| Crystal | Symmetry | System | Method | Photodiode saturation current density [A/cm²] |
|---|---|---|---|---|
| tetragonal SrC4O4 | I4/mcm, No. 140 | wavelength: 213, thickness: 1200, diameter: 40, bias: 3, gap: HSE06, bands: semilocal | a photodiode's simulation (drift-diffusion, with HSE06's gap and AMSET on r²SCAN's bands) | 37.7 |